Calculated properties

Calculations on TaIrCa₂O₆ [P2₁/c] (partner: Ag(111)) with r2SCAN meta-GGA yield a W_adh with Ag(111) (DFT, r²SCAN) of 0.76 J m⁻².

Calculations on BaNa₂OTe [P4/mmm] with r2SCAN+rVV10 yield an energy above the convex hull of 50 meV/atom, an atomization energy per atom of 3.71 eV per atom, a mass density of 4.39 g/cm3 and a ΔE_f with SOC of -1.742 eV per atom.